Calculations on Ca4AsP2 [I-42d, tetragonal] with r2SCAN yield a plasma frequency of 1.93 eV, a r.m.s. Fermi speed of 2.03 ×10⁵ m/s, a resistivity–mean free path product (ρλ) of 30.8 ×10⁻¹⁶ Ω m², a smallest intraband plasma frequency of 1.92 eV, a maximum plasma frequency of 1.94 eV and a ρλ along the most favorable axis of 30.3 ×10⁻¹⁶ Ω m². With r2SCAN, we obtain for U3ZrC4 [P2/c] a plasma frequency of 2.24 eV, a r.m.s. Fermi speed of 2.04 ×10⁵ m/s, a resistivity–mean free path product (ρλ) of 22.4 ×10⁻¹⁶ Ω m², a smallest intraband plasma frequency of 1.86 eV, a maximum plasma frequency of 2.49 eV and a ρλ along the most favorable axis of 18.3 ×10⁻¹⁶ Ω m².